Calculated properties

Q: What does r²SCAN+rVV10 give for chromium sulfide bromide (CrSBr) [Pmmn] (temperature: 600 K)?
A: The 50% thermal conductivity accumulation frequency at 100 nm grain size is 98 cm^-1 and the 90% thermal conductivity accumulation frequency at 100 nm grain size is 218 cm^-1.